Computed values

InAlSb2 [No. 122] | r²SCAN+rVV10 | hole mass (in the ab plane) 0.37 m_e | hole mass (along c) 0.36 m_e
Mn5Al3 [Im-3m] | MACE-MPA-0 (machine-learned potential) | volume 12.6 Å³/atom
LaPtGe2Si [No. 107] | r²SCAN | lowest optical phonon at the zone centre (negative if imaginary) 88.37 cm⁻¹
BaSr5Ca2 [No. 55] | r²SCAN | energy above hull 34 meV/atom | cohesive energy 1.87 eV/atom | density 2.51 g/cm³
NiSnTe [No. 31], Sn-119 Moessbauer spectrometry | r²SCAN | isomer shift against CaSnO3 or SnO2 (Sn) 2.28 mm/s | quadrupole splitting (Sn) -1.38 mm/s | field gradient Vzz (Sn) 15.9 ×10²¹ V/m² | field gradient's asymmetry (Sn) 0.55
Y2MgPtO6 [No. 146] | r²SCAN | energy above hull 81 meV/atom | cohesive energy 5.99 eV/atom | density 6.87 g/cm³ | formation energy with spin-orbit coupling -2.728 eV/atom
SrAg3Al2 [P6/mmm], +3% uniaxial strain along [0001], other dimensions held | HSE | computed band gap 0.00 eV
CaFe4(PO4)4 [No. 2] | r²SCAN+U | energy above hull 71 meV/atom | density 3.15 g/cm³